DFT results

Compound  Symmetry  Theory  Result
rhombohedral Ge6InSe8  R-3, rhombohedral  r2SCAN+rVV10  volume of the conventional unit cell (hexagonal axes) 1135 Å³; number of formula units Z 3; volume per atom 25.22 Å³
Co2Pd7  P-31m  LDA  volume of the conventional unit cell (9 atoms) 121.3 Å³
Ir2P3N  P21  LDA  volume of the conventional unit cell (Z = 2) 161.6 Å³; volume per atom 13.47 Å³
orthorhombic Ag2AsO8PSr2  Amm2, orthorhombic  HSE  volume of the conventional unit cell 414.0 Å³; number of formula units Z 2